Simulation summary

compound, symmetry, method, result
RbLiCu2(SO4)2(OH)·H2O, No. 8, DFT-HSE06, largest sphere-integrated Cu moment magnitude 0.40 Bohr magnetons
NaHfCl14, P1, DFT-HSE06, largest sphere-integrated Cl moment magnitude 0.45 Bohr magnetons
Ba4NiFe3O12, No. 166, DFT-HSE06, largest sphere-integrated Fe moment magnitude 3.84 Bohr magnetons
Pb8MnFe2F24, No. 14, DFT-HSE06, largest sphere-integrated Mn moment magnitude 4.21 Bohr magnetons; largest sphere-integrated Fe moment magnitude 4.10 Bohr magnetons
FeVO3, P21/c, DFT-HSE06, largest sphere-integrated Fe moment magnitude 3.37 Bohr magnetons; largest sphere-integrated V moment magnitude 0.76 Bohr magnetons
Mg2VI6, P-31m, DFT-HSE06, largest sphere-integrated V moment magnitude 2.70 Bohr magnetons
TlMoH2Br8, No. 2, DFT-HSE06, largest sphere-integrated Mo moment magnitude 1.34 Bohr magnetons; largest sphere-integrated Tl moment magnitude 0.19 Bohr magnetons; largest sphere-integrated Br moment magnitude 0.10 Bohr magnetons
K2AgCaF6, P4/mmm, DFT-HSE06, largest sphere-integrated Ag moment magnitude 0.62 Bohr magnetons
NbSeS, No. 186, DFT-HSE06, largest sphere-integrated Nb moment magnitude 0.51 Bohr magnetons
Tl2RhF6, No. 164, DFT-HSE06, largest sphere-integrated Rh moment magnitude 0.63 Bohr magnetons
BeFe2Br8, No. 1, DFT-HSE06, largest sphere-integrated Fe moment magnitude 3.88 Bohr magnetons; largest sphere-integrated Br moment magnitude 0.18 Bohr magnetons
Cs3BaNi2F9, No. 164, DFT-HSE06, largest sphere-integrated Ni moment magnitude 1.76 Bohr magnetons
Fe2GeO5, No. 63, DFT-HSE06, largest sphere-integrated Fe moment magnitude 3.94 Bohr magnetons
Ni(O2)Cl, No. 2, DFT-HSE06, largest sphere-integrated Ni moment magnitude 1.55 Bohr magnetons; largest sphere-integrated O moment magnitude 0.27 Bohr magnetons; largest sphere-integrated Cl moment magnitude 0.12 Bohr magnetons
CsLiUCl6, P312, DFT-HSE06, largest sphere-integrated U moment magnitude 1.87 Bohr magnetons
K3BaI4, P63/mmc, DFT-HSE06, largest sphere-integrated Ba moment magnitude 0.23 Bohr magnetons
CoMn(PO4)2, No. 11, DFT-HSE06, largest sphere-integrated Mn moment magnitude 3.27 Bohr magnetons; largest sphere-integrated Co moment magnitude 3.11 Bohr magnetons
Yb2PdWO6, No. 12, DFT-HSE06, largest sphere-integrated Pd moment magnitude 0.71 Bohr magnetons; largest sphere-integrated Yb moment magnitude 0.57 Bohr magnetons
PtInF6, P-1, DFT-HSE06, largest sphere-integrated Pt moment magnitude 0.57 Bohr magnetons
Ba2CoSi2O7, P-421m, DFT-HSE06, largest sphere-integrated Co moment magnitude 2.55 Bohr magnetons
inverse trirutile Cr2MoO6, -, DFT-HSE06, largest sphere-integrated Cr moment magnitude 2.41 Bohr magnetons
CaLa2RhO6, No. 14, DFT-HSE06, largest sphere-integrated Rh moment magnitude 0.59 Bohr magnetons
TiF3, No. 65, DFT-HSE06, largest sphere-integrated Ti moment magnitude 0.73 Bohr magnetons
KLi6WO6, No. 166, DFT-HSE06, largest sphere-integrated W moment magnitude 0.46 Bohr magnetons